{"compound": "magnesium nickel iridium boride Mg2NiIr5B2", "space_group": "No. 127", "method": "r²SCAN, for the best-conducting or the mean polarisation", "remark": "above a zero of ε1 at 2.09 eV that is too damped to count", "ħω_p of the lowest plasmon (most conductive polarisation or polarisation average) [eV]": 23.80}
{"compound": "Zn2MgAl2", "space_group": "I4/mmm", "method": "DFT (PBEsol)", "formation energy from the elements [eV atom⁻¹]": -0.02}
{"compound": "niobium indium oxide NbInO2", "space_group": "No. 166", "method": "r2SCAN meta-GGA", "lowest optical-branch frequency at the BZ center (negative for an imaginary mode) [cm⁻¹]": 46.32}
{"compound": "cubic ZnS(110) grown on monoclinic GdTaO4(001), coincidence cell 3", "method": "r²SCAN+rVV10", "work of separation [J m-2]": 0.709, "minimum interfacial distance [Å]": 1.95, "interface dipole [eV]": 0.402}